Q: What does DFT-PBEsol give for PdB4 in R-3m?
A: The resistivity at 300 K is 18.1 μΩ cm.

Task: estimate the DFT-PBEsol result for VIr3 in Pmmn.
Answer: resistivity at 300 K 21.2 μΩ cm

Q: What does DFT-PBEsol give for Ti6PdCd in Pm-3?
A: The resistivity at 300 K is 56.6 μΩ cm.

Q: What does DFT-PBEsol give for HfVAl2 in I4/mmm?
A: The resistivity at 300 K is 22.3 μΩ cm.

Q: What does DFT (r2SCAN) give for HfAu in P4/nmm?
A: The resistivity at 300 K is 16.0 μΩ cm.

Task: estimate the DFT-PBEsol result for PtGe2 in Pnnm.
Answer: resistivity at 300 K 24.9 μΩ cm
Experimentally, PtGe2 (Pnnm) has a resistivity of 28.2 μΩ cm.

Task: estimate the DFT-PBEsol result for CaFe4Al8 in I4/mmm.
Answer: resistivity at 300 K 23.0 μΩ cm

Q: What does DFT (r2SCAN) give for Pd2InSe3 in P-3m1?
A: The resistivity at 300 K is 62.1 μΩ cm.